{"formula": "Hf2MgCaP4", "sg": "#123", "xc": "r2SCAN meta-GGA", "cell volume V (Z = 1) [Å³]": 154.5}
{"formula": "IrCa2Si2", "sg": "#12", "xc": "r2SCAN meta-GGA", "unit cell volume (20 atoms) [Å³]": 409.6}
{"formula": "MoNa3O3F3", "sg": "#146", "xc": "r2SCAN meta-GGA", "cell volume (hexagonal axes) [Å³]": 393.6, "number of atoms in the cell": 30}
{"formula": "AgCs5Te3", "sg": "#189", "xc": "DFT-LDA", "volume of the conventional unit cell (9 atoms) [Å³]": 411.0, "volume per atom [Å³]": 45.67}
{"formula": "ordered ZnS0.5Se0.25Te0.25", "sg": "#156", "xc": "Stillinger-Weber (force field)", "unit-cell volume (8 atoms) [Å³]": 184.4}
{"formula": "TiZnAg2Te4", "sg": "#82", "xc": "DFT (PBEsol)", "cell volume V (Z = 2) [Å³]": 474.8}
{"formula": "InGaN2", "sg": "I-42d", "xc": "DFT (PBE)", "unit-cell volume [Å³]": 220.2, "number of atoms in the cell": 16}
{"formula": "RbCsS3", "sg": "#36", "xc": "DFT (PBE)", "unit cell volume [Å³]": 685.5, "number of formula units Z": 4, "volume per atom [Å³]": 34.27}
{"formula": "Cu2Ge", "sg": "Pnma", "xc": "DFT (PBEsol)", "unit cell volume (12 atoms) [Å³]": 153.8}
{"formula": "Nb3Se5Cl7", "sg": "#11", "xc": "PBE0", "remark": "it relaxed far from the starting structure", "unit cell volume [Å³]": 934.8, "number of atoms in the cell": 30, "volume per atom [Å³]": 31.16}
{"formula": "Ga2YN3", "sg": "#156", "xc": "DFT-LDA", "volume of the conventional unit cell (Z = 2) [Å³]": 157.7}
{"formula": "FrPN2", "sg": "#15", "xc": "r2SCAN meta-GGA", "cell volume (Z = 4) [Å³]": 332.8}
{"formula": "rock-salt CsF", "sg": "Fm-3m", "xc": "DFT-LDA", "volume of the conventional unit cell (Z = 4) [Å³]": 195.3}
{"formula": "V4AlLiO6", "sg": "#5", "xc": "r²SCAN+U", "unit cell volume (24 atoms) [Å³]": 227.3}
{"formula": "BiAl2Ga4", "sg": "#12", "xc": "r2SCAN meta-GGA", "cell volume [Å³]": 277.6, "number of atoms in the cell": 14, "volume per atom [Å³]": 19.83}
{"formula": "KHS", "sg": "#63", "xc": "r²SCAN-L", "unit cell volume (Z = 4) [Å³]": 266.6}
{"formula": "Ni2Au2In5Bi", "sg": "P3m1", "xc": "r2SCAN meta-GGA", "cell volume V (Z = 1) [Å³]": 215.6}
{"formula": "ordered Sn0.5Si0.5HfO4", "sg": "#71", "xc": "DFT (PBEsol)", "unit-cell volume [Å³]": 268.8, "number of atoms in the cell": 24}
{"formula": "Al2CoO4", "sg": "#227", "xc": "rigid-ion Morse (force field)", "unit-cell volume [Å³]": 524.5, "number of formula units Z": 8, "volume per atom [Å³]": 9.366}
{"formula": "LuLaO3", "sg": "#221", "xc": "SevenNet-0 (machine-learned potential)", "cell volume (Z = 1) [Å³]": 75.45}
{"formula": "Co4Sb3AsS4", "sg": "#1", "xc": "HSE06 hybrid DFT", "volume of the conventional unit cell (Z = 1) [Å³]": 191.0, "volume per atom [Å³]": 15.91}
{"formula": "Al4CuPt", "sg": "#67", "xc": "DFT (PBEsol)", "cell volume [Å³]": 370.4, "number of formula units Z": 4, "volume per atom [Å³]": 15.43}
{"formula": "OsMg6S6O2", "sg": "#139", "xc": "DFT (PBEsol)", "unit cell volume (Z = 2) [Å³]": 499.3}
{"formula": "Sn2GaZr", "sg": "#139", "xc": "PET-OMAD-S (machine-learned potential)", "conventional cell volume [Å³]": 166.1, "number of atoms in the cell": 8, "volume per atom [Å³]": 20.77}